Computed values

Calculations on Ag$_{2}$CrO$_{4}$ (silver(I) chromate) (Fd$\bar{3}$m, no. 227) with r2SCAN meta-GGA yield an electron band mass of 2.20 mₑ.

Calculations on SnGeSi$_{4}$C$_{4}$ (Cm, no. 8) (-3.6% (010) biaxial strain) with PET-OMAD-S (machine-learned potential) yield a strain-induced change in total energy of 40.57 meV per atom and a mean in-plane normal stress in the tension-positive convention of -14.43 GPa.

Calculations on Mg2CdSe3 (Cc) with r2SCAN+rVV10 yield a Cd-site V$_{zz}$ of 0.38 ×10²¹ V/m² and an electric field gradient asymmetry η at the cadmium nucleus of 0.31.

With r2SCAN meta-GGA, we obtain for TiCrNiS$_{4}$ (Imma, no. 74) a nickel 3d occupation number per atom of 8.7, an occupied Ni 3d band center relative to the Fermi level of -2.10 eV, a chromium 3d occupation number per atom of 4.7, an occupied Cr 3d band center relative to the Fermi level of -2.85 eV, a titanium 3d occupation number per atom of 2.6 and an occupied Ti 3d band center relative to the Fermi level of -3.42 eV.